Task: estimate the r2SCAN+U result for Cl6MnNaV in P-31c, #163.
Answer: ab-plane hole mass 5.0 m_0 and hole effective mass along the c axis 6.3 m_0

Q: What does DFT (r2SCAN) give for CaH5Sc in C2/c, #15?
A: The m_h* (⊥ bc plane) is 0.59 m_0, the hole effective mass along b is 0.87 m_0 and the hole effective mass along the c axis is 0.99 m_0.

Q: What does DFT (r2SCAN) give for Al2S5Zn2 in P2_1, #4?
A: The hole effective mass m_h* at 2° from the (100) normal is 0.91 m_0, the hole effective mass along b is 3.1 m_0 and the hole mass 2° off the c-axis is 4.8 m_0.

Task: estimate the DFT (r2SCAN) result for As2Li3Sm in P-3m1, #164.
Answer: ab-plane hole mass 1.1 m_0 and hole effective mass along the c axis 0.13 m_0